DFT results

## orthorhombic MnLaB₄ (Cmmm), double counting: fixed, bands: r2scan, kelvin: 600
r2SCAN+DMFT at 600 K with a fixed double counting results
remark: with mostly assumed scattering
paramagnetic-state electron thermal conductivity at 600 K from dynamical mean-field theory: 7.2 W/m-K